CuO (space group No. 131), temperature: 300
functional: Boltzmann equation in r²SCAN+U
remark: without scattering by spins
κl,avg at T = 300 K from r²SCAN+U: 56.4 W/(m K)
smallest principal value of the lattice thermal conductivity tensor at 300 K from the Boltzmann transport equation with r²SCAN+U: 32.45 W/(m K)
ratio of κph along the most conductive direction to that along the least conductive (300 K, Boltzmann equation, r²SCAN+U): 2.11
measured: CuO (C2/c): thermal conductivity 13.5 W/(m K) (298 K)

LiNiTiO4 (space group No. 74), temperature: 300
functional: Boltzmann equation in r²SCAN+U
remark: without scattering by spins
κl,avg at T = 300 K from r²SCAN+U: 6.92 W/(m K)
smallest principal value of the lattice thermal conductivity tensor at 300 K from the Boltzmann transport equation with r²SCAN+U: 4.25 W/(m K)
ratio of κph along the most conductive direction to that along the least conductive (300 K, Boltzmann equation, r²SCAN+U): 2.31